Crystal  Symmetry  System  Theory  Remark  Result
La₂Au₂Zn₃  C2/m  -  r2SCAN  -  calculated band-gap energy 0.00 eV
TaSbV₂O₁₀  Amm2  -  TASK  -  harmonic mean of the directional hole effective masses 1.759 m0
MgZnS₂  P4̄m2  Li_Zn  r2SCAN with HSE06 band edges  further charges may be stable  zero-phonon transition energy for electron capture by the q = 0 defect 2.97 eV; reorganisation energy λ for electron capture by a centre of charge 0 0.60 eV; average vibrational quantum for electron capture by a centre of charge 0 32 meV; lower limit on the Huang–Rhys factor for electron capture by a center of charge 0 18.6; classical barrier height Eb for radiationless electron capture at defect charge 0 2.33 eV; peak emission energy Eem for electron capture at charge 0 (if radiative) 2.37 eV
Pb₅SnS₂Te₄  Pm  neutral S_Te (site 1 of 4), calculated in a cell of 24 atoms  MS-B86bl  -  calculated maximum gap around the Fermi energy 0.528 eV; calculated E_LUMO − E_HOMO 0.528 eV
MgZn₃Se₄  I4̄2m  V_Zn, defect at 4d (0, 0.5, 0.25), synthesis conditions under which it forms most readily  r2SCAN with HSE06 band edges  further charges may be stable  formation energy (charge +2, Fermi level at VBM) 1.48 eV; formation energy (charge 0, Fermi level at VBM) 2.37 eV; formation energy (charge -1, Fermi level at VBM) 2.72 eV; formation energy (charge -2, Fermi level at VBM) 4.04 eV
Li₄FeSbO₆  C2  -  r2SCAN+U  -  principal component of the electric field gradient at the iron site 1.65 ×10²¹ V/m²; EFG asymmetry (Fe) 0.09; principal component of the electric field gradient at the antimony site -1.75 ×10²¹ V/m²; EFG asymmetry (Sb) 0.77; magnitude of the Sb quadrupole coupling constant 23.0 MHz; highest Sb NQR frequency 6.31 MHz
a-SiO₂  -  C_Si, site-averaged, EF at VBM, referenced to graphite and elemental Si  r2SCAN  the same calculation in HSE06 failed its lab check; a learned potential made the glass  E_f (q = +1) 6.77 eV; E_f (q = 0) 6.84 eV; E_f (q = -1) 13.01 eV; E_f (q = -2) 18.52 eV
CuBS₂  I4̄2d  mobile holes (h⁺)  r2SCAN with spin–orbit coupling  -  S (900 K, doping 1e+18 cm⁻³) 789 uV/K; S (900 K, doping 1e+19 cm⁻³) 591 uV/K; S (900 K, doping 1e+20 cm⁻³) 395 uV/K; S (900 K, doping 1e+21 cm⁻³) 211 uV/K
Li3NiO2  P42/mnm  -  LDA+SOC  -  electronic DOS in a window of about ±0.4 eV centered on the Fermi energy 0.475 states/eV per atom; maximum local spin moment 0.774 Bohr magnetons; largest magnitude of the atomic orbital moment μL 0.116 Bohr magnetons
Pt₂S₃  R3̄m  under 4.5 GPa  r2SCAN+D3(BJ)  -  ΔV/V0 -6.975 %
AgRuO₄  I4₁/a  (103)-oriented surface, AgO termination above O  r2SCAN  -  shift of the outer O atoms toward the vacuum, relative to the slab midplane 0.03 Å; shift of the outer Ag atoms toward the vacuum, relative to the slab midplane -0.35 Å
Y₂NiPtAl₄  Amm2  -  r2SCAN  -  electronic density of states at the Fermi level N(EF) 0.35 per eV per atom
In₇PAs₄Sb₂  R3m  -  BEEF-vdW  -  bulk modulus B 42 GPa
skutterudite PrRu₄P₁₂  -  -  r2SCAN  -  PDOS(EF) of praseodymium 5d orbitals per eV per atom of Pr 0.072; PDOS(EF) of ruthenium 4d orbitals per eV per atom of Ru 0.21; PDOS(EF) of phosphorus 3p orbitals per eV per atom of P 0.24
La₂MnIr₂  Immm  -  r2SCAN  -  bulk modulus B 98 GPa
orthorhombic Bi₂S₃(100) grown on tetragonal CuInS₂(110)  -  -  r2SCAN+rVV10  -  ideal work of separation 0.418 J m-2; shortest distance across the interface 2.32 Å; interface dipole Δ -0.689 eV
LaZnAl  Ima2  -  r2SCAN  -  magnitude of the Zn quadrupole coupling constant 6.61 MHz; highest Zn NQR frequency 1.86 MHz; principal component of the electric field gradient at the aluminum site -0.70 ×10²¹ V/m²; EFG asymmetry (Al) 0.38; magnitude of the Al quadrupole coupling constant 2.50 MHz; highest Al NQR frequency 0.729 MHz
AgCSO₃F₃  R3̄  -  HSE06  -  calculated single-layer band gap 4.72 eV
HfTaNi6  P-6m2  -  r2SCAN  -  principal component of the electric field gradient at the hafnium site -10.1 ×10²¹ V/m²; EFG asymmetry (Hf) 0.00; magnitude of the Hf quadrupole coupling constant 824 MHz; highest Hf NQR frequency 177 MHz; principal component of the electric field gradient at the tantalum site -12.5 ×10²¹ V/m²; EFG asymmetry (Ta) 0.00
FeNi₅  Cmmm  (010)-oriented surface, 5.2 Å thick layer  r2SCAN  -  maximum local spin moment 3.093 Bohr magnetons
MgCuAs  P4/nmm  Li on Mg's site, in the growth that favours it most  r2SCAN with HSE06 band edges  Its formation energy is below zero at every Fermi level, so either the crystal takes up this defect in bulk, or a competing phase that would limit it isn't listed  E_form (EF at midgap) -0.34 eV
Sc₃In₃ZrSe₈  R3̄m  -  r2SCAN+rVV10  -  Sc 3d orbital occupancy per atom 1.7; In 5s orbital occupancy per atom 1.8; indium 5s band centre (filled states only, Fermi level at zero) -4.03 eV; In 5p orbital occupancy per atom 1.0; Zr 4d orbital occupancy per atom 2.6; Se 4p orbital occupancy per atom 4.7
WMoSe₄  P6̄m2  Nb_Mo, under the most favorable growth conditions for the defect  r2SCAN+rVV10 with HSE06 band edges  -  E_form (EF at midgap) -0.33 eV
inverse spinel Cd₂SnO₄  Imma  -  r2SCAN  -  energy difference ΔE with respect to the Pbam phase 27.77 meV atom⁻¹